Simulation summary

Within Stillinger-Weber (force field), monoclinic Cd1 S4 Zn3 (Pm) is found to have a unit cell volume (8 atoms) of 168.2 Å³.

trigonal Ge1 O6 Si1 Sn1 (P312) was studied in r²SCAN, where its unit cell volume (9 atoms) equals 86.40 Å³.

Within HSE, orthorhombic As1 Nb2 P2 Ta1 (Imm2) is found to have a unit cell volume of 387.9 Å³, a number of atoms in the cell of 24 and a volume per atom of 16.16 Å³.

Within OFR2, TaMo2 (Cmcm) is found to have a unit cell volume (12 atoms) of 193.5 Å³.